Formula, Symmetry, Functional, Result
monoclinic Mg3Nb2O8, "C2/m, no. 12", HSE06, volume of the conventional unit cell 305.9 Å³; number of atoms in the cell 26
cubic Na3GaH6, "Fm-3m, no. 225", PET-OMAD-S (machine-learned potential), volume of the conventional unit cell (40 atoms) 469.5 Å³
monoclinic RuNiCo4, "C2/m, no. 12", SevenNet-l3i5 (machine-learned potential), volume of the conventional unit cell 144.2 Å³; number of formula units Z 2; volume per atom 12.02 Å³
hexagonal SrPd2Ge, "P6_3/mmc, no. 194", r2SCAN, volume of the conventional unit cell (Z = 2) 174.2 Å³; volume per atom 21.77 Å³
orthorhombic LaEuAg2Cu2Ge4, "C222, no. 21", PBEsol, volume of the conventional unit cell (Z = 2) 375.8 Å³
WO3, P6/mmm, HSE06, volume of the conventional unit cell (4 atoms) 41.83 Å³
tetragonal Cd8Ge, "I4/mmm, no. 139", PBEsol, volume of the conventional unit cell (Z = 2) 374.0 Å³
orthorhombic In4PAs2Sb, "Cmmm, no. 65", PET-OMat-S (machine-learned potential), volume of the conventional unit cell 389.7 Å³; number of formula units Z 2